Ag5ZnGa2 [Immm]; r2SCAN; ε_2^inter(3 eV): 7.2; ε_2^inter(5 eV): 3.2
RuZn₂Ga [P2₁/m]; r2SCAN; ε_2^inter(0.5 eV): 28; ε_2^inter(0.75 eV): 17; ε_2^inter(1 eV): 15; ε_2^inter(1.25 eV): 17; ε_2^inter(1.5 eV): 19; ε_2^inter(2 eV): 20
Y₆C₂Se₂S [C2/m]; r2SCAN; ε_2^inter(3 eV): 5.8; ε_2^inter(5 eV): 6.5
SrCo₂Ga [P6₃/mmc]; r2SCAN; ε_2^inter(3 eV): 9.2; ε_2^inter(5 eV): 4.6
Li₂AuGe [F4̄3m]; r2SCAN; ε_2^inter(0.5 eV): 13; ε_2^inter(0.75 eV): 10; ε_2^inter(1 eV): 18; ε_2^inter(1.25 eV): 7.3; ε_2^inter(1.5 eV): 3.9; ε_2^inter(2 eV): 1.8
NaTeBr₄ [Cccm]; r2SCAN+rVV10; ε_2^inter(0.5 eV): 13; ε_2^inter(0.75 eV): 2.7; ε_2^inter(1 eV): 0.95; ε_2^inter(1.25 eV): 0.36; ε_2^inter(1.5 eV): 0.20; ε_2^inter(2 eV): 1.4
V3Fe [P4/mmm]; r2SCAN; ε_2^inter(0.5 eV): 80; ε_2^inter(0.75 eV): 55; ε_2^inter(1 eV): 45; ε_2^inter(1.25 eV): 41; ε_2^inter(1.5 eV): 32; ε_2^inter(2 eV): 30
La2Rh4GeSi3 [P-4m2]; r2SCAN; ε_2^inter(3 eV): 11; ε_2^inter(5 eV): 9.1